Calculations on zinc silicate (Zn2SiO4) in I-42d with r²SCAN yield a unit cell volume (28 atoms) of 318.3 Å³.